First-principles data

When tetragonal TaTi₂O₆ [P4₂/mnm] is calculated with GGA-PBEsol, the cell volume is 195.3 Å³ and the number of atoms in the cell is 18.

We ran SevenNet-0 (machine-learned potential) on tetragonal ordered W₀.₇₅Mo₀.₂₅O₃ [P4] and found that its cell volume is 230.6 Å³ and its number of atoms in the cell is 16.

We ran r²SCAN+U on orthorhombic NiFe₂SiO₆ [Pbca] and found that its cell volume (80 atoms) is 881.6 Å³.

We ran MACE-MPA-0 (machine-learned potential) on rhombohedral Ti₂ScN [R3̄m] and found that its cell volume (hexagonal axes, 12 atoms) is 180.2 Å³ and its volume per atom is 15.02 Å³.

We ran PET-OMAD-S+D3(BJ) (machine-learned potential) on orthorhombic LaPSe [Pnma] and found that its cell volume is 558.6 Å³, its number of atoms in the cell is 24 and its volume per atom is 23.27 Å³.

We ran r²SCAN on monoclinic K₂SrZn₂S₄ [C2/m] and found that its cell volume (Z = 2) is 459.9 Å³.

When monoclinic Sr₄ZnCdO₆ [C2/m] is calculated with r²SCAN, the cell volume is 376.5 Å³ and the number of formula units Z is 2.

We ran rev-vdW-DF2 on tetragonal BaPdInSi₂ [I4mm] and found that its cell volume (Z = 2) is 224.2 Å³.

When LuMn2Si2 [I4/mmm] is calculated with GGA-PBEsol, the cell volume is 146.4 Å³ and the number of atoms in the cell is 10.

We ran r²SCAN+D3(BJ) on CdI2-type zirconium ditelluride and found that its cell volume (Z = 1) is 92.29 Å³.

We ran GGA-PBEsol on Li2InGaS4 [I-4] and found that its cell volume is 336.6 Å³ and its number of formula units Z is 2.

When PdAu3Al4 [Cc] is calculated with GGA-PBEsol, the cell volume is 529.0 Å³, the number of formula units Z is 4 and the volume per atom is 16.53 Å³.